[PBEsol, harmonic] Tl6WO12 in R-3: lowest optical phonon at Γ (negative if imaginary) by PBEsol = -29 cm⁻¹, highest phonon at Γ without the LO shift by PBEsol = 778 cm⁻¹, lowest phonon among the waves that double the cell (negative if imaginary) by PBEsol = -50 cm⁻¹, most imaginary phonon (negative, or 0 if there is none) by PBEsol = -50 cm⁻¹, top of the phonon spectrum by PBEsol = 781 cm⁻¹